First-principles data

rutile nickel(II) fluoride / PBEsol+U / unit-cell volume (Z = 2) 66.87 Å³
Cu5Pt3Ni6 in Cm, no. 8 / GGA-PBEsol / unit cell volume 331.7 Å³ / number of atoms in the cell 28
LuGaO3 in P6_3/mmc, no. 194 / r²SCAN / volume of the conventional unit cell 119.1 Å³ / number of formula units Z 2
AgVMoS4 in Pmma, no. 51 / r2SCAN+rVV10 / unit-cell volume (Z = 2) 263.6 Å³